Compound; Functional; Remark; Result
Li3As(0001)/HgF2(111) stack; r2SCAN+rVV10; -; "work of separation W_sep 2.86 J m-2; minimum interfacial distance 1.78 Å"
Nb(100)/Ca3Ti2O7(100) stack; r2SCAN+rVV10; this method failed a lab check: work of separation; work of separation W_sep 1.86 J m-2